Simulation summary

| formula | space group | functional | remark | result |
|---|---|---|---|---|
| ScTe₃ | Cmcm | r2SCAN+D3(BJ) | - | cell volume (16 atoms) 446.7 Å³ |
| Ga₃AlN₂Sb₂ | R3m | SevenNet-0 (machine-learned potential) | doubtful: it relaxed to a cell whose proportions differ from the given one's by over 8% | conventional cell volume (hexagonal axes) 432.6 Å³; number of formula units Z 3; volume per atom 18.02 Å³ |
| C15 HfMo₂ | - | PBE0 | - | cell volume V 427.2 Å³; number of formula units Z 8 |
| VPd | Pmma | rev-vdW-DF2 | - | volume of the unit cell (Z = 2) 56.04 Å³ |
| CaMn₂Sb₂ | P3̄m1 | WC | not the ground state; doubtful | unit-cell volume 125.6 Å³; number of formula units Z 1 |
| Bi2Sb2Se3Te3 | Cm | PBE+D3(BJ) | - | unit cell volume 606.6 Å³; number of atoms in the cell 20 |
| Bi2CdS4 | R-3m | r2SCAN+D4 | - | cell volume (hexagonal axes) 515.1 Å³; number of formula units Z 3; volume per atom 24.53 Å³ |
| BaCu2Sb2 | P4/nmm | r2SCAN | - | cell volume V (Z = 2) 236.1 Å³ |
| Sc₄In₂O₉ | P3̄c1 | HSE06 | - | unit cell volume 359.4 Å³; number of formula units Z 2 |
| AgPbPuSe₃ | P2₁/m | r2SCAN+rVV10 | - | unit cell volume (Z = 2) 318.1 Å³; volume per atom 26.51 Å³ |
| β-ZrMo₂O₈ | - | r2SCAN | - | volume of the conventional unit cell 575.1 Å³; number of atoms in the cell 44 |
| Rb₂CuBeBr₆ | P2₁/m | r2SCAN+rVV10 | - | unit-cell volume 614.8 Å³; number of formula units Z 2 |
| HfFe2Ge | Fm-3m | vdW-DF | - | volume of the unit cell (Z = 4) 223.4 Å³; volume per atom 13.96 Å³ |
| NbAs | I4₁md | r2SCAN | - | unit cell volume 141.9 Å³; number of formula units Z 4; volume per atom 17.74 Å³ |
| ferroelectric LiNbO₃ | - | PBE | - | unit cell volume (hexagonal axes) 326.1 Å³; number of atoms in the cell 30 |
| ScBN₂ | P3m1 | r2SCAN | - | cell volume V (Z = 1) 41.01 Å³ |
| Co₂PdNi | Pmmm | EAM (force field) | - | unit cell volume 48.73 Å³; number of formula units Z 1 |
| Ba₂Pd₆AlAs | R3̄m | r2SCAN | - | unit cell volume (hexagonal axes) 657.9 Å³; number of formula units Z 3 |
| SrCuBiTe₃ | P2₁/m | PBEsol | - | unit-cell volume 369.2 Å³; number of formula units Z 2 |
| Cs₄Sn₄Br₅Cl₇ | Pm | r2SCAN | - | unit cell volume 694.6 Å³; number of formula units Z 1 |
| AsSeI | P2₁/c | r2SCAN0 | - | unit cell volume 404.0 Å³; number of formula units Z 4 |
| Ba₃Pd₆Sb₂As | P3̄m1 | r2SCAN+rVV10 | - | unit-cell volume 308.3 Å³; number of formula units Z 1 |
| Ta₂Mo₃ | I4/mmm | optB86b-vdW | - | cell volume 163.6 Å³; number of formula units Z 2 |
| BaCuP | I41md | r2SCAN | - | unit cell volume 278.0 Å³; number of atoms in the cell 12; volume per atom 23.17 Å³ |
| C₃₆H₃₄O₄ | P1̄ | r2SCAN+rVV10 | - | volume of the conventional unit cell (74 atoms) 641.6 Å³ |
| ZnHg5S2Te4 | P3m1 | Stillinger-Weber (force field) | - | unit cell volume (Z = 1) 355.8 Å³ |
| rock salt HfC | Fm3̄m | PET-OMAD-S (machine-learned potential) | - | unit-cell volume (8 atoms) 97.99 Å³ |
| FeAl₂O₄ spinel | - | PBEsol | - | unit cell volume (Z = 8) 537.1 Å³ |
| MgNa₂SnSSe₃ | Cm | PET-OMat-S (machine-learned potential) | - | cell volume V 475.8 Å³; number of formula units Z 2; volume per atom 29.74 Å³ |
| Ta₂HfTiO₈ | Immm | PBEsol | - | cell volume V 278.2 Å³; number of atoms in the cell 24 |
| K₄AuICl₂ | P2/m | MACE-MPA-0 (machine-learned potential) | - | cell volume V 299.0 Å³; number of atoms in the cell 8 |
| CuTaO₃ | R3̄c | r2SCANh | - | unit cell volume (hexagonal axes) 328.5 Å³; number of atoms in the cell 30 |